## TiNbSn (Cmcm, orthorhombic)
DFT (r2SCAN) results
plasma frequency ωp: 2.44 eV
RMS Fermi velocity: 2.91 ×10⁵ m/s
ρλ: 25.5 ×10⁻¹⁶ Ω m²
minimum unscreened plasma frequency: 1.94 eV
highest plasma frequency ωp in any direction: 2.72 eV
electrical resistivity times electron mean free path (ρ·λ) for transport along the best axis: 19.7 ×10⁻¹⁶ Ω m²

## PdPt12Sn3 (P4/mmm)
DFT (r2SCAN) results
plasma frequency ωp: 3.11 eV
RMS Fermi velocity: 2.48 ×10⁵ m/s
ρλ: 14.9 ×10⁻¹⁶ Ω m²
minimum unscreened plasma frequency: 1.86 eV
highest plasma frequency ωp in any direction: 3.58 eV
electrical resistivity times electron mean free path (ρ·λ) for transport along the best axis: 11.7 ×10⁻¹⁶ Ω m²

## LaNi2In2 (C2/m)
DFT (r2SCAN) results
plasma frequency ωp: 3.98 eV
RMS Fermi velocity: 4.78 ×10⁵ m/s
ρλ: 15.7 ×10⁻¹⁶ Ω m²
minimum unscreened plasma frequency: 3.68 eV
highest plasma frequency ωp in any direction: 4.46 eV
electrical resistivity times electron mean free path (ρ·λ) for transport along the best axis: 13.4 ×10⁻¹⁶ Ω m²

## Ti3Se3S (P6_3/m, hexagonal)
DFT (r2SCAN) results
plasma frequency ωp: 1.74 eV
RMS Fermi velocity: 2.92 ×10⁵ m/s
ρλ: 50.2 ×10⁻¹⁶ Ω m²
minimum unscreened plasma frequency: 1.54 eV
highest plasma frequency ωp in any direction: 1.83 eV
electrical resistivity times electron mean free path (ρ·λ) for transport along the best axis: 45.4 ×10⁻¹⁶ Ω m²

## ThPtAl (P-62m)
DFT (r2SCAN) results
plasma frequency ωp: 2.72 eV
RMS Fermi velocity: 4.34 ×10⁵ m/s
ρλ: 34.6 ×10⁻¹⁶ Ω m²
minimum unscreened plasma frequency: 2.32 eV
highest plasma frequency ωp in any direction: 3.38 eV
electrical resistivity times electron mean free path (ρ·λ) for transport along the best axis: 23.6 ×10⁻¹⁶ Ω m²

## LiMnIn4Se8 (R3m, rhombohedral)
r²SCAN+rVV10 results
plasma frequency ωp: 1.08 eV
RMS Fermi velocity: 2.22 ×10⁵ m/s
ρλ: 107 ×10⁻¹⁶ Ω m²
minimum unscreened plasma frequency: 0.99 eV
highest plasma frequency ωp in any direction: 1.24 eV
electrical resistivity times electron mean free path (ρ·λ) for transport along the best axis: 85.8 ×10⁻¹⁶ Ω m²

## Ti5AgGa3 (P6_3/mcm, hexagonal)
DFT (r2SCAN) results
plasma frequency ωp: 2.11 eV
RMS Fermi velocity: 2.12 ×10⁵ m/s
ρλ: 25.4 ×10⁻¹⁶ Ω m²
minimum unscreened plasma frequency: 1.48 eV
highest plasma frequency ωp in any direction: 2.99 eV
electrical resistivity times electron mean free path (ρ·λ) for transport along the best axis: 13.0 ×10⁻¹⁶ Ω m²

## CaIrSb (Pnma, orthorhombic)
DFT (r2SCAN) results
plasma frequency ωp: 3.75 eV
RMS Fermi velocity: 4.98 ×10⁵ m/s
ρλ: 18.5 ×10⁻¹⁶ Ω m²
minimum unscreened plasma frequency: 3.07 eV
highest plasma frequency ωp in any direction: 4.46 eV
electrical resistivity times electron mean free path (ρ·λ) for transport along the best axis: 13.6 ×10⁻¹⁶ Ω m²